crystal & space group & theory & direct absorption edge (α = 1 μm⁻¹) [eV] & calculated excess of the optical onset over the energy gap [eV] & direct absorption edge (α = 10 μm⁻¹) [eV] & absorption coefficient at 589 nm from direct transitions [per μm] & maximum theoretical PV efficiency for a 0.5-micrometer-thick absorber (direct absorption only) [%] \\
\hline
C$_5$H$_6$O$_4$S$_3$ & C2/c & r2SCAN+rVV10 shifted to the HSE06 gap & 3.37 & 0.14 & 3.39 & 0.00 & 1.8 \\
BaBAsS$_4$ & Pnma & r2SCAN+rVV10 shifted to the HSE06 gap & 3.51 & 0.17 & 3.61 & 0.00 & 1.3 \\
CoMnSc2O6 & P21/c & r2SCAN+U shifted to the HSE06 gap & 3.05 & 0.26 & 3.10 & 0.00 & 3.7 \\
Cs5TaO4F2 & Amm2 & r2SCAN+rVV10 shifted to the HSE06 gap & 5.86 & 0.72 & 6.87 & 0.00 & 0.0 \\